Computed values

Au₂Rh₂Ca₇ (Imm2) by r2SCAN => DOS at the Fermi level 0.40 per eV per atom
Al₂HfSi (Cmcm) by r2SCAN => real dielectric function ε1(633 nm) -0.12, optical dielectric constant (imaginary part, 633 nm) 39
Al₂ZnCu₅ (I4₁/amd) by r2SCAN => wavelength at the reflectance minimum 600 nm, reflectance at the dip minimum 24 %
CuZnO₃H₃Cl (P2₁/m) by r²SCAN+rVV10 => ratio of bulk to shear moduli (K/G) 1.95, longitudinal speed of sound 4.60 km/s, vt 2.54 km/s, average acoustic velocity 2.83 km/s, TD 380 K, lower limit of lattice thermal conductivity 1.1 W/mK